Calculated properties

At the DFT-PBEsol level, MnFe2PdNi2 (space group Pmmm) (at 1.5 GPa) shows a density of electronic states g(E) within roughly 0.4 eV on either side of the Fermi level of 0.965 states/eV per atom and a maximum spin magnetic moment on a single atom of 2.868 Bohr magnetons. According to DFT-r2SCAN, La2IrGe3 (space group Fmmm) has a density of electronic states g(E) within roughly 0.4 eV on either side of the Fermi level of 0.424 states/eV per atom. According to LAK, Ta10AgAu (space group C2/m) has a density of electronic states g(E) within roughly 0.4 eV on either side of the Fermi level of 0.882 states/eV per atom. At the r2SCAN+SOC level, the Cd(Ag) defect (next to 6 Ag and 6 Pd) in Pd4Ag5 (space group I4/mmm) (1 in 15) (remark: doubtful) shows a density of electronic states g(E) within roughly 0.4 eV on either side of the Fermi level of 0.400 states/eV per atom. According to rev-vdW-DF2+SOC, MnCrS4 (space group P-6m2) (1 + 1 superlattice) has a density of electronic states g(E) within roughly 0.4 eV on either side of the Fermi level of 0.339 states/eV per atom, a maximum spin magnetic moment on a single atom of 1.131 Bohr magnetons and a highest atom-resolved orbital moment mL in absolute value of 0.048 Bohr magnetons. At the HSE12s level, GdScCu4 (space group Pnnm) shows a density of electronic states g(E) within roughly 0.4 eV on either side of the Fermi level of 0.533 states/eV per atom, a spin polarisation in the vicinity of the Fermi level of 5.38 % and a maximum spin magnetic moment on a single atom of 7.207 Bohr magnetons. According to DFT-HSE06, a two-dimensional crystal of WReS3Se has a density of electronic states g(E) within roughly 0.4 eV on either side of the Fermi level of 0.323 states/eV per atom. At the BEEF-vdW level, the neutral Vac(Ga) defect in VNi2Ga (space group P6_3/mmc) (32-atom cell) shows a density of electronic states g(E) within roughly 0.4 eV on either side of the Fermi level of 0.885 states/eV per atom. At the TPSS level, MoCo2Pt (space group I4/mmm) shows a density of electronic states g(E) within roughly 0.4 eV on either side of the Fermi level of 1.009 states/eV per atom and a maximum spin magnetic moment on a single atom of 1.267 Bohr magnetons. According to DFT-PBEsol, TaW2B4 (space group Immm) has a density of electronic states g(E) within roughly 0.4 eV on either side of the Fermi level of 0.321 states/eV per atom. According to optPBE-vdW, the neutral H(i) defect in Sc4Pt3Ag (space group R-3m) (32-atom cell) has a density of electronic states g(E) within roughly 0.4 eV on either side of the Fermi level of 0.712 states/eV per atom. At the DFT-r2SCAN level, C10H6As4O4 (space group Fmmm) shows a density of electronic states g(E) within roughly 0.4 eV on either side of the Fermi level of 0.053 states/eV per atom.